Simulation summary

Calculations on Nb9Mo7 (space group #221) with r2SCAN yield an electrical resistivity of a square nanowire 8 nm wide at room temperature (r2SCAN, with any SOC correction) of 15.2 μΩ cm, a Drude relaxation time at room temperature (r2SCAN, with any spin-orbit correction) of 13.7 fs, a Ziman resistivity ρe-ph at T = 77 K (r²SCAN plus SOC correction, if any) of 0.71 μΩ cm, an unscreened plasma frequency (r2SCAN, spin-orbit corrected where applicable) of 7.93 eV, a phonon-limited TCR at room temperature (r2SCAN, including any SOC correction) of 0.374 % per K and a maximum-to-minimum directional resistivity ratio of 1.00.